First-principles data

| formula | space group | theory | remark | result | experiment |
|---|---|---|---|---|---|
| CuAu₂In | P4/mmm | DFT (r2SCAN) | - | min. optical phonon freq. at Γ (imag. as negative) 47.60 cm⁻¹; average linear thermal expansion coefficient at 300 K 25.90 ppm/°C; Gruneisen gamma at 300 K 4.091; heat capacity C_p at 300 K 108.16 J/(mol K); entropy S at T = 298.15 K 200.88 J/(mol K) | - |
| Sr4GeSn | R-3m | PET-OMAD-S (machine-learned potential) | - | min. optical phonon freq. at Γ (imag. as negative) 58.11 cm⁻¹; average linear thermal expansion coefficient at 300 K 9.196 ppm/°C; Gruneisen gamma at 300 K 0.666; heat capacity C_p at 300 K 147.84 J/(mol K); entropy S at T = 298.15 K 280.56 J/(mol K) | - |
| Sc2S3 | R-3c | DFT (r2SCAN) | - | min. optical phonon freq. at Γ (imag. as negative) 122.2 cm⁻¹; average linear thermal expansion coefficient at 300 K 7.577 ppm/°C; Gruneisen gamma at 300 K 1.134; heat capacity C_p at 300 K 113.30 J/(mol K); entropy S at T = 298.15 K 131.95 J/(mol K) | Sc2S3 (Fddd): standard entropy 29.5 cal/(mol K) (298 K) |
| NbAl₃ | Pm3̄m | DFT (r2SCAN) | - | min. optical phonon freq. at Γ (imag. as negative) 223.1 cm⁻¹; average linear thermal expansion coefficient at 300 K 10.70 ppm/°C; Gruneisen gamma at 300 K 1.810; heat capacity C_p at 300 K 91.12 J/(mol K); entropy S at T = 298.15 K 97.84 J/(mol K) | - |
| half-Heusler ZrIrAs | F-43m | DFT-PBEsol | - | min. optical phonon freq. at Γ (imag. as negative) 174.7 cm⁻¹; average linear thermal expansion coefficient at 300 K 6.754 ppm/°C; Gruneisen gamma at 300 K 1.695; heat capacity C_p at 300 K 71.16 J/(mol K); entropy S at T = 298.15 K 97.05 J/(mol K) | - |
| SiS₂ | Cc | PET-OMAD-S (machine-learned potential) | - | min. optical phonon freq. at Γ (imag. as negative) 56.40 cm⁻¹; average linear thermal expansion coefficient at 300 K 13.80 ppm/°C; Gruneisen gamma at 300 K 0.694; heat capacity C_p at 300 K 62.25 J/(mol K); entropy S at T = 298.15 K 74.52 J/(mol K) | SiS2 (Ibam): heat capacity 18.52 cal/(mol K) (298 K), standard entropy 80.3 J/(mol K) (298 K) |
| AgMg₂GaSe₄ | I4̄2m | PET-OMAD-S (machine-learned potential) | - | min. optical phonon freq. at Γ (imag. as negative) 45.43 cm⁻¹; average linear thermal expansion coefficient at 300 K 6.189 ppm/°C; Gruneisen gamma at 300 K 0.610; heat capacity C_p at 300 K 188.00 J/(mol K); entropy S at T = 298.15 K 298.48 J/(mol K) | - |
| Be₂AsN₃ | Cmc2₁ | PET-OMAD-S (machine-learned potential) | - | min. optical phonon freq. at Γ (imag. as negative) 198.8 cm⁻¹; average linear thermal expansion coefficient at 300 K 4.275 ppm/°C; Gruneisen gamma at 300 K 0.899; heat capacity C_p at 300 K 85.32 J/(mol K); entropy S at T = 298.15 K 55.248 J/(mol K) | - |
| MgTiIr₂ | Fm3̄m | DFT-PBEsol | - | min. optical phonon freq. at Γ (imag. as negative) 168.1 cm⁻¹; average linear thermal expansion coefficient at 300 K 7.233 ppm/°C; Gruneisen gamma at 300 K 1.813; heat capacity C_p at 300 K 91.04 J/(mol K); entropy S at T = 298.15 K 112.36 J/(mol K) | - |
| InYAuAg | F4̄3m | DFT-PBEsol | - | min. optical phonon freq. at Γ (imag. as negative) 79.50 cm⁻¹; average linear thermal expansion coefficient at 300 K 15.79 ppm/°C; Gruneisen gamma at 300 K 2.324; heat capacity C_p at 300 K 101.80 J/(mol K); entropy S at T = 298.15 K 188.00 J/(mol K) | - |
| wurtzite InP | - | PET-OMAD-S (machine-learned potential) | - | min. optical phonon freq. at Γ (imag. as negative) 52.57 cm⁻¹; average linear thermal expansion coefficient at 300 K 4.800 ppm/°C; linear thermal expansivity normal to the c-axis at 300 K 3.474 ppm/°C; linear thermal expansion coefficient parallel to the c axis at 300 K 7.451 ppm/°C; Gruneisen gamma at 300 K 0.617; heat capacity C_p at 300 K 45.40 J/(mol K) | InP (F-43m): linear thermal expansion coefficient 4.56 10⁻⁶/K, Grüneisen parameter 0.6 (high-temperature value, thermal expansion); InP (cubic, F-43m): linear thermal expansion coefficient 4.75 10⁻⁶/K (single crystal, 300 K), heat capacity 45.44 J/(mol K); InP (zincblende, F-43m): linear thermal expansion coefficient 4.5 10⁻⁶/K (298 K) |
| In₂Ga₂AlP₅ | I4̄m2 | DFT-PBEsol | - | min. optical phonon freq. at Γ (imag. as negative) 57.09 cm⁻¹; average linear thermal expansion coefficient at 300 K 3.675 ppm/°C; Gruneisen gamma at 300 K 0.518; heat capacity C_p at 300 K 219.8 J/(mol K); entropy S at T = 298.15 K 285.0 J/(mol K) | - |
| SnGe₂SiO₈ | C2/m | DFT (r2SCAN) | - | min. optical phonon freq. at Γ (imag. as negative) 167.4 cm⁻¹; average linear thermal expansion coefficient at 300 K 4.907 ppm/°C; Gruneisen gamma at 300 K 1.228; heat capacity C_p at 300 K 200.6 J/(mol K); entropy S at T = 298.15 K 156.5 J/(mol K) | - |
| Ti₆PdSn | Pm3̄ | PET-OMAD-S (machine-learned potential) | - | min. optical phonon freq. at Γ (imag. as negative) 120.5 cm⁻¹; average linear thermal expansion coefficient at 300 K 11.72 ppm/°C; Gruneisen gamma at 300 K 1.813; heat capacity C_p at 300 K 191.52 J/(mol K); entropy S at T = 298.15 K 255.04 J/(mol K) | - |
| YVO₄ | P2/c | DFT-PBEsol | doubtful: it relaxed to a cell whose proportions differ from the given one's by over 8% | min. optical phonon freq. at Γ (imag. as negative) 131.8 cm⁻¹; average linear thermal expansion coefficient at 300 K 7.244 ppm/°C; Gruneisen gamma at 300 K 1.209; heat capacity C_p at 300 K 112.68 J/(mol K); entropy S at T = 298.15 K 108.90 J/(mol K) | YVO4 (I41/amd): linear thermal expansion coefficient 7.3 10⁻⁶/K; YVO4 (zircon, I41/amd): heat capacity 115 J/(mol K) (298 K) |
| Li2PtSb | F-43m | DFT-PBEsol | - | min. optical phonon freq. at Γ (imag. as negative) 121.2 cm⁻¹; average linear thermal expansion coefficient at 300 K 16.81 ppm/°C; Gruneisen gamma at 300 K 1.883; heat capacity C_p at 300 K 92.60 J/(mol K); entropy S at T = 298.15 K 126.40 J/(mol K) | - |